DFT results

* trigonal InAl2P2As in P3m1: PBEsol (remark: doubtful) mean clamped-ion dielectric constant 9.834, directionally averaged lattice thermal conductivity κL at 300 K 20.48 W/m·K, κL perpendicular to c at 300 K 24.03 W/m·K, κL,c(300 K) 13.38 W/m·K, mean phonon thermal conductivity κph at 300 K, excluding phonon-isotope scattering 20.50 W/m·K, long-wavelength refractive index n∞ averaged over polarisation directions 3.136
* o-hafnia in Pca21, Al-on-Hf substitution neighboring an Al-on-Hf substitution: HSE06 (remark: the host may rearrange around Al_Hf–Al_Hf(0)) metastable (0/1-) CTL above the VBM 1.98 eV, metastable (0/1-) CTL below the CBM 4.11 eV
* trigonal LiTlZrF6 in P312, biaxial ε∥ = +1.5%, (0001) plane: BEEF-vdW cell volume per atom 19 Å^3/atom
* BaScO3 in Pm-3m: HSE06 calculated single-spin-channel band gap 6.63 eV
* orthorhombic Nb2VRu3 in Pmma: r2SCAN average QTAIM atomic volume of Nb 13.2 Å^3, average QTAIM atomic volume of V 9.4 Å^3, average QTAIM atomic volume of Ru 18.0 Å^3
* orthorhombic CoNi2(001) in Immm: r2SCAN surface energy per unit area 2.6 J m⁻²
* monoclinic SrHf4S8 in C2/m: r²SCAN+rVV10 L* value 49, a* coordinate in CIELAB color space 2, CIE 1976 b* coordinate -21, C* value in CIELAB color space 21
* perovskite HoGaO3: r2SCAN mean on-site interatomic force constant (IFC) for Ho 245 N/m, mean on-site interatomic force constant (IFC) for Ga 281 N/m, mean on-site interatomic force constant (IFC) for O 202 N/m
* Y2BiGaS6 in P21/m: r²SCAN+rVV10 E_form -1.5 eV/atom
* tetragonal Zr4Ti4Si3Ge in I4mm: vdW-DF-cx (remark: doubtful: it includes the strain energy of another functional's geometry) E_form -0.8 eV/atom
* Ti2MnTe6 in C2/m: HSE06 calculated band gap Eg 0.0 eV
* trigonal Hg3MnS2F6 in P-3m1: HSE06 calculated Eg (direct) 4.58 eV, calculated band-gap energy (incl. SOC) 4.22 eV
* tetragonal YZr2Ru3 in P4/mmm: r2SCAN L* value 74, a* coordinate in CIELAB color space 5, CIE 1976 b* coordinate 2, C* value in CIELAB color space 6
* orthorhombic Ba2Cu in Pnma: r²SCAN+rVV10 density ρ 4.27 g/cm3
* RbAmI6 in P-1: r²SCAN+rVV10 distance to the convex hull 71 meV per atom, atomization energy per atom 2.58 eV/atom, density ρ 5.35 g/cm3, ΔHf (incl. SOC) -1.054 eV/atom
* amorphous hafnium titanium oxide (Hf0.74Ti0.26O2): r²SCAN+rVV10 (remark: a learned potential made the glass) density ρ 8.187 g/cm3, modulus of elasticity 141.782 GPa, average number of nearest neighbors per cation 6.310, average nearest-neighbor bond length 2.070 Å, ΔEf -3.615 eV/atom
* BiScO4 in Cmmm, electrons: r²SCAN with spin–orbit coupling (remark: The undoped crystal's own electrons and holes change the coefficient by 10 μV/K or more up to 10¹⁸ per cm³ at 900 K, and the second set's often at heavier doping and lower temperature too. Those values hang on the gap, and on giving electrons and holes the same relaxation time. r2SCAN usually makes a gap too narrow. HSE06 gives these bands a gap of 1.80 eV) thermopower S with 1e+18 carriers/cm³ at 300 K -328 uV/K, thermopower S with 1e+19 carriers/cm³ at 300 K -148 uV/K, thermopower S with 1e+20 carriers/cm³ at 300 K -42 uV/K
* Ca8AuSb5 in I-4: r²SCAN+rVV10 ΔE(VB1–VB2) 0.00 eV
* monoclinic Bi2O3 (bismuth(III) oxide) in P21/c, interstitial H: HSE06 (1+/1-) CTL above the VBM 2.59 eV, (1+/1-) CTL below the CBM 0.74 eV
* rhombohedral AgMnSe2 in R3m: BLYP calculated band gap Eg 0.0 eV
* cubic LaY3O6 in Ia-3, p-type transport: HSE06 with spin–orbit coupling thermopower S with 1e+18 carriers/cm³ at 900 K 824 uV/K, thermopower S with 1e+19 carriers/cm³ at 900 K 626 uV/K, thermopower S with 1e+20 carriers/cm³ at 900 K 428 uV/K, thermopower S with 1e+21 carriers/cm³ at 900 K 232 uV/K
* rhombohedral BaSrSeS(10-11) in R3m, terminated by a half-occupied layer of Se over Ba, from the bulk band edges: r²SCAN+rVV10 conduction band minimum below the vacuum level 2.6 eV
* Na2GeBr4 in Pbam: r²SCAN+rVV10 electron m* (∥ c) 0.28 m_0, me*[100] 0.95 m_0, electron effective mass along b 2.3 m_0
* tetragonal Cu2CrS4 in P-42m, absolute temperature 300 K: r²SCAN+rVV10 50% thermal conductivity accumulation frequency at 100 nm grain size 66 1/cm, 90% thermal conductivity accumulation frequency at 100 nm grain size 155 1/cm